First-principles data

Q: What does CCSD(T) embedded in RPA+ give for migration of the beryllium interstitial in AlN (doubly positive) (remark: The lowest form's or the saddle's largest moves, in the smaller cell and then in HSE06, add up to over 0.8 Å, so HSE06's value is less sure; this method missed its lab check)?
A: The migration energy within the (0 0 1) plane is 0.94 eV.

Task: estimate the HSE06 on a learned potential's paths result for bismuth vacancy migration in tetradymite (Bi2Te2S) (ion charge: 3, path: the easiest).
Answer: migration barrier 1.34 eV

Task: estimate the r2SCAN result for migration of the Ta_Au–V_Au pair in Au.
Answer: energy barrier for three-dimensional migration 1.71 eV, highest solute-jump saddle-point energy E_sp 1.71 eV, diffusion activation energy 2.04 eV, formation energy of a vacancy 0.46 eV and solute–vacancy binding energy E_b (E_b > 0 for attraction) 0.13 eV

Task: estimate the r2SCAN result for migration of the Cl_O–V_O pair in MgO (triply positive).
Answer: energy barrier for three-dimensional migration 2.17 eV and highest solute-jump saddle-point energy E_sp 2.17 eV